Simulation summary

Task: estimate the DFT-PBEsol result for IrSbTe in No. 198 ((111) in-plane biaxial strain of -1%).
Answer: me* 0.55 mₑ

Task: estimate the r²SCAN+rVV10 result for Ba₂MnSe₃ in No. 63.
Answer: me* 0.58 mₑ

Task: estimate the r²SCAN+rVV10 result for Cs₂SeS₄ in No. 12.
Answer: me* 0.66 mₑ

Task: estimate the r²SCAN+rVV10 result for NaInGa₂Br₈ in No. 147.
Answer: me* 0.69 mₑ

Task: estimate the DFT-PBEsol result for Ni₃ZnO₇ in No. 148 ((0001) in-plane biaxial strain of +1%).
Answer: me* 2.62 mₑ

Task: estimate the AM05 result for K₂AgCuTe₂ in No. 187.
Answer: me* 0.10 mₑ

Q: What does r²SCAN+D3(BJ) give for AlSbSe in No. 11?
A: The me* is 0.60 mₑ.

Task: estimate the r²SCAN+rVV10 result for SbCl5 in P63/mmc.
Answer: me* 0.46 mₑ

Task: estimate the DFT-r2SCAN result for SmSF in No. 129.
Answer: me* 0.40 mₑ

Task: estimate the DFT-r2SCAN result for Zn₃Ga₂(SeO₃)₆ in No. 14.
Answer: me* 6.00 mₑ

Q: What does r²SCAN+U give for CaTi2O4-type FeCr₂O₄?
A: The me* is 1.70 mₑ.

Task: estimate the DFT-r2SCAN result for 2H-SrNiO₃ (at 9 GPa).
Answer: me* 1.23 mₑ